First-principles data

tetragonal AgPd₂Fe [P4/mmm]; r2SCAN; volumetric mass density 10.43 g/cm³; decomposition energy (negative if stable) 84 meV per atom; atomization energy per atom 3.98 eV atom⁻¹; density of states at the Fermi level 0.33 per eV per atom
CuOsCl6 [C2/m]; r²SCAN+U+rVV10; ΔHf -0.6 eV atom⁻¹
rhombohedral NbKO₃ [R3m], +2% biaxial strain parallel to (101̄0), zero out-of-plane strain; PBEsol; lowest zone-center optical phonon frequency (negative if imaginary) 161.9 1/cm; average high-frequency dielectric constant 5.194; long-wavelength index of refraction (isotropic average) 2.279; vs experiment: unstrained NbKO3 (Amm2): electronic permittivity = 4.69, refractive index = 2.33 (at 633 nm)
orthorhombic RhCuO₂ [Pmna]; r²SCAN+U; largest atom-resolved magnetic moment 0.61 Bohr magnetons; saturation magnetic polarisation Js 0.00 T; absolute spin polarisation at the Fermi level 99 %; min(E_non-FM) − EFM -4 meV per magnetic atom